{"compound": "LiLa2VO6", "space_group": "R-3", "method": "r2SCAN meta-GGA", "net moment [μB/formula unit]": 0.00}
{"compound": "Tl2CdTe2", "space_group": "P2_1/c", "method": "r2SCAN meta-GGA", "net moment [μB/formula unit]": 0.00}
{"compound": "Rb2KTlF6", "space_group": "Fm-3m", "method": "r²SCAN0", "net moment [μB/formula unit]": 0.00}
{"compound": "Ru3S5F2", "space_group": "Cmcm", "method": "r²SCAN+rVV10", "net moment [μB/formula unit]": 0.00}
{"compound": "ScMg2Al", "space_group": "P4mm", "method": "r2SCAN meta-GGA", "remark": "the magnetic order is undecided", "net moment [μB/formula unit]": 0.45}
{"compound": "Cs4PbFeO6", "space_group": "Amm2", "method": "r²SCAN+U", "net moment [μB/formula unit]": 0.00}
{"compound": "Tl3ErTeO6", "space_group": "R-3c", "method": "r2SCAN meta-GGA", "remark": "4f moments left out", "net moment [μB/formula unit]": 0.00}
{"compound": "Ra2PdZrO6", "space_group": "R3m", "method": "r2SCAN meta-GGA", "net moment [μB/formula unit]": 0.00}